First-principles data

We ran r²SCAN on In2TeS [Ima2] (+2.4% biaxial strain in the (001) plane) and found that its longest distance from In to its first shell of neighbours is 4.297 Å and its strain normal to the (001) plane is -1.695 %.
We ran r²SCAN on Au3InSb2 [Cmcm] (+1% [100] uniaxial strain) and found that its longest distance from In to its first shell of neighbours is 2.887 Å and its mean transverse strain is -0.399 %.